With HSE06, we obtain for CdSnZn2Te4 in C2/m, no. 12 a lowest Γ-point phonon frequency excluding acoustic modes (imaginary reported as negative) of 21.67 cm-1.
Calculations on ScWN3 in Pm with PBEsol yield a lowest Γ-point phonon frequency excluding acoustic modes (imaginary reported as negative) of 128.0 cm-1.
Calculations on ScZrRuCo in P4mm, no. 99 (-1.2% biaxial strain in the (100) plane) with PBEsol yield a lowest Γ-point phonon frequency excluding acoustic modes (imaginary reported as negative) of 120.1 cm-1.
Calculations on TaRhCoCu in F-43m, no. 216 with PBEsol yield a lowest Γ-point phonon frequency excluding acoustic modes (imaginary reported as negative) of 169.2 cm-1.
With PET-OMat-S (machine-learned potential), we obtain for CaNi2P2 in I4/mmm, no. 139 a lowest Γ-point phonon frequency excluding acoustic modes (imaginary reported as negative) of 125.7 cm-1.
With HSE06, we obtain for Nb6RuAu in Pm-3 a lowest Γ-point phonon frequency excluding acoustic modes (imaginary reported as negative) of 102.3 cm-1.
Calculations on TaIrAuNi in I-4m2, no. 119 with r2SCAN yield a lowest Γ-point phonon frequency excluding acoustic modes (imaginary reported as negative) of 100.2 cm-1.
With r2SCAN, we obtain for PdPtAgGa in I4/mmm, no. 139 (-2% biaxial strain in the (001) plane) a lowest Γ-point phonon frequency excluding acoustic modes (imaginary reported as negative) of 77.41 cm-1.
With PBEsol, we obtain for CaRuO4 in I41/a (-1% biaxial strain in the (001) plane) a lowest Γ-point phonon frequency excluding acoustic modes (imaginary reported as negative) of 14.32 cm-1.
With PBEsol, we obtain for HfZr2O in Cmmm (on the lattice of HfTi2O) a lowest Γ-point phonon frequency excluding acoustic modes (imaginary reported as negative) of 169.1 cm-1, a total EPC strength λ of 0.289 and a 300 K electron mean free path of 10.19 nm.
Calculations on RbTaF3 in Pm-3m, no. 221 (-2.25% biaxial strain in the (001) plane) with LDA yield a lowest Γ-point phonon frequency excluding acoustic modes (imaginary reported as negative) of 88.92 cm-1.
With PET-OMat-S (machine-learned potential), we obtain for CdHg2ZnTe4 in P-4m2, no. 115 (-1% biaxial strain in the (110) plane) a lowest Γ-point phonon frequency excluding acoustic modes (imaginary reported as negative) of 23.60 cm-1.
With r2SCAN, we obtain for HfMo4 in R-3m, no. 166 a lowest Γ-point phonon frequency excluding acoustic modes (imaginary reported as negative) of 164.4 cm-1.
With r2SCAN, we obtain for GaAl3PAs3 in Amm2, no. 38 (+1.5% biaxial strain in the (001) plane) a lowest Γ-point phonon frequency excluding acoustic modes (imaginary reported as negative) of 72.39 cm-1, a lattice thermal conductivity at 300 K, averaged over x, y and z of 44.84 W m-1 K-1 and a mean κ_lat of the monoisotopic crystal at T = 300 K of 45.58 W m-1 K-1.